Computed values

Al3.467Sb0.533C3 (space group R-3m), substitutionally disordered alloy / r2SCAN meta-GGA (remark: The cell didn't keep the structure that is given, since its atoms moved up to 1.2 Å from their sites, so its values are those of a distorted form) / mixing energy 92.8 meV atom⁻¹ / interaction parameter Ω 1.405 eV per shared site / volumetric mass density 3.65 g/cm^3 / V/V_Vegard − 1 1.8 %
InGaAs2 (100) [zincblende (110)] with a titanium carbide (100) overlayer / r2SCAN+rVV10 (remark: this method failed a lab check: work of separation) / ideal work of separation (W_sep) 0.817 J m⁻²
KAgPdF6 (space group P312) / HSE06 hybrid DFT / computed band gap 2.8 eV
cubic gallium nitride / G0W0 with spin-orbit coupling / computed band gap 3.3 eV [experiment: band gap = 3.3 eV (zincblende, 0 K, direct)]